Computed values

KSr₂BiF₈ (#139) was studied in DFT (r2SCAN), where its field gradient Vzz (K) equals 1.26 ×10²¹ V/m², its field gradient's asymmetry (K) equals 0.00, its quadrupole coupling size (K) equals 1.83 MHz, its highest NQR line (K) equals 0.916 MHz, its field gradient Vzz (Sr) equals 0.80 ×10²¹ V/m² and its field gradient's asymmetry (Sr) equals 0.00.
Within DFT (r2SCAN), Rh₈SnSb₂ (#71) is found to have a field gradient Vzz (Sn) of -3.36 ×10²¹ V/m², a field gradient's asymmetry (Sn) of 0.32, a field gradient Vzz (Sb) of -7.26 ×10²¹ V/m², a field gradient's asymmetry (Sb) of 0.45, a quadrupole coupling size (Sb) of 95.3 MHz and a highest NQR line (Sb) of 27.6 MHz.
NaTbSe₂ (#166) was studied in r2SCAN+rVV10, where its field gradient Vzz (Na) equals -0.083 ×10²¹ V/m², its field gradient's asymmetry (Na) equals 0.00, its quadrupole coupling size (Na) equals 0.210 MHz, its highest NQR line (Na) equals 0.105 MHz and its field gradient Vzz (Se) equals 0.00 ×10²¹ V/m².
Within DFT (r2SCAN), avogadrite (KBF₄) (#62) is found to have a field gradient Vzz (K) of -0.83 ×10²¹ V/m², a field gradient's asymmetry (K) of 0.98, a quadrupole coupling size (K) of 1.21 MHz, a highest NQR line (K) of 0.694 MHz, a field gradient Vzz (B) of -0.124 ×10²¹ V/m² and a field gradient's asymmetry (B) of 0.84.
RaBiPtO₆ (#149) was studied in DFT (r2SCAN), where its field gradient Vzz (O) equals -12.8 ×10²¹ V/m², its field gradient's asymmetry (O) equals 0.66, its quadrupole coupling size (O) equals 7.93 MHz and its highest NQR line (O) equals 2.22 MHz.
Within DFT (r2SCAN), Y₂Fe₁₅Al₂ (#166) is found to have a field gradient Vzz (Y) of 4.38 ×10²¹ V/m², a field gradient's asymmetry (Y) of 0.00, a field gradient Vzz (Al) of 0.76 ×10²¹ V/m², a field gradient's asymmetry (Al) of 0.00, a quadrupole coupling size (Al) of 2.70 MHz and a highest NQR line (Al) of 0.809 MHz.
La₂PdCuAs₂O₂ (#115) was studied in DFT (r2SCAN), where its field gradient Vzz (La) equals 9.20 ×10²¹ V/m², its field gradient's asymmetry (La) equals 0.00, its quadrupole coupling size (La) equals 45.8 MHz, its highest NQR line (La) equals 9.82 MHz, its field gradient Vzz (Cu) equals 1.13 ×10²¹ V/m² and its field gradient's asymmetry (Cu) equals 0.00.
CuCdF₆ (#148) was studied in DFT (r2SCAN), where its field gradient Vzz (F) equals 24.2 ×10²¹ V/m² and its field gradient's asymmetry (F) equals 0.18.
Rb₂ZnPH (#11) was studied in r2SCAN+rVV10, where its field gradient Vzz (H) equals 0.55 ×10²¹ V/m², its field gradient's asymmetry (H) equals 0.13, its quadrupole coupling size (H) equals 0.038 MHz and its highest NQR line (H) equals 0.030 MHz.
Ti₄WIr₃ (#139) was studied in DFT (r2SCAN), where its field gradient Vzz (Ti) equals 0.20 ×10²¹ V/m², its field gradient's asymmetry (Ti) equals 0.09, its quadrupole coupling size (Ti) equals 1.22 MHz, its highest NQR line (Ti) equals 0.262 MHz, its field gradient Vzz (W) equals 1.02 ×10²¹ V/m² and its field gradient's asymmetry (W) equals 0.00.
Within DFT (r2SCAN), La₂IrGa₁₀ (#139) is found to have a field gradient Vzz (La) of 4.48 ×10²¹ V/m², a field gradient's asymmetry (La) of 0.00, a quadrupole coupling size (La) of 22.3 MHz and a highest NQR line (La) of 4.78 MHz.
Within r2SCAN+U, Mg₁₄ZnNiO₁₆ (#47) is found to have a field gradient Vzz (Zn) of 0.69 ×10²¹ V/m², a field gradient's asymmetry (Zn) of 0.41, a quadrupole coupling size (Zn) of 2.04 MHz, a highest NQR line (Zn) of 0.594 MHz, a field gradient Vzz (Ni) of -0.74 ×10²¹ V/m² and a field gradient's asymmetry (Ni) of 0.08.